Calculated properties

PET-OMAD-S (machine-learned potential) predicts that CaAg3Si2 in Cmmm has a volume of the unit cell (Z = 2) of 216.8 Å³. r2SCAN+rVV10 predicts that rock-salt PbTe has a volume of the unit cell of 273.5 Å³ and a number of atoms in the cell of 8. DFT (PBEsol) gives CdIn4Se7 in C2/c a volume of the unit cell (48 atoms) of 1432 Å³. DFT (r2SCAN) gives HfTaMn in I4mm a volume of the unit cell of 98.82 Å³ and a number of formula units Z of 2.